{"formula": "SmCrB4", "sg": "Pbam", "xc": "r²SCAN+rVV10", "cell volume (Z = 4) [Å³]": 244.3}